First-principles data

We ran r2SCAN+rVV10 on GeTe (I4/m) and found that its cell volume V (16 atoms) is 548.4 Å³ and its volume per atom is 34.28 Å³.
When ScAl (R-3m) is calculated with PET-OMat-S (machine-learned potential), the volume of the conventional unit cell (hexagonal axes, 6 atoms) is 115.9 Å³ and the volume per atom is 19.32 Å³.
When Mg9Be (Pmmn) is calculated with DFT-r2SCAN, the volume of the unit cell (Z = 2) is 418.6 Å³.
When CsZn₄P₂As (P4/mmm) is calculated with DFT-PBEsol, the cell volume is 170.7 Å³, the number of atoms in the cell is 8 and the volume per atom is 21.34 Å³.
When the Hf-Pt-Pd compound HfPtPd₂ (I4/mmm) is calculated with HISS, the unit cell volume (8 atoms) is 127.4 Å³.
We ran DFT-r2SCAN on the Pd-Pt-Zn compound Pd₂Pt₅Zn₂ (C2/m) and found that its unit cell volume (18 atoms) is 266.0 Å³.
We ran DFT-r2SCAN on YbPtGe (ytterbium platinum germanide) (Pnma) and found that its unit cell volume (Z = 4) is 229.4 Å³.
We ran DFT (LDA) on 3C-SiC (F-43m) and found that its unit cell volume (8 atoms) is 80.59 Å³.
We ran DFT-r2SCAN on the Nb-Fe compound Nb₁₁Fe (Immm) and found that its unit cell volume (24 atoms) is 415.6 Å³.
When Bi₄Sb₄S₆Te₅Se (Pm) is calculated with r2SCAN+D3(BJ), the cell volume V is 575.8 Å³ and the number of formula units Z is 1.
We ran DFT-r2SCAN on Al₂TeO₆ (P321) and found that its volume of the conventional unit cell is 259.2 Å³ and its number of atoms in the cell is 27.
When SrCa₃S₄ (strontium calcium sulfide) (Pm-3m) is calculated with PET-OMAD-S (machine-learned potential), the volume of the conventional unit cell (8 atoms) is 188.0 Å³ and the volume per atom is 23.50 Å³.
We ran rVV10 on HfZrS₂Te₂ (C2/m) and found that its conventional cell volume is 334.7 Å³, its number of formula units Z is 2 and its volume per atom is 27.89 Å³.
When the La-Au-Zn compound La₂AuZn₃ (Fmmm) is calculated with DFT-r2SCAN, the unit cell volume (48 atoms) is 1104 Å³.
When HfTaSi2C4 (P3m1) is calculated with r2SCAN+rVV10, the unit-cell volume is 100.7 Å³, the number of formula units Z is 1 and the volume per atom is 12.59 Å³.
We ran DFT-r2SCAN on the Y-Pt-Cu compound Y₂Pt₅Cu₅ (Pmmm) and found that its unit cell volume (Z = 1) is 195.0 Å³ and its volume per atom is 16.25 Å³.